Calculated properties

[HSE06+D3] As2O3 [C2]: computed direct gap E_g,dir = 5.170 eV [experiment: As2O3 (monoclinic, P21/c): band gap = 4.0 eV]
[r2SCAN+U] TiNaO2 [C2/m]: average titanium spin moment with its induced spin polarisation included = 1 Bohr magnetons
[r²SCAN] Ga2Mn2V3 [R-3m]: 4p orbital population per Ga atom (occupied states) = 2.7, centroid of the occupied Ga 4p PDOS (E_F = 0) = -3.41 eV
[r2SCAN+rVV10] IrTe2–single-layer BiOI interface: interlayer distance = 3.67 Å, contact work function = 5.14 eV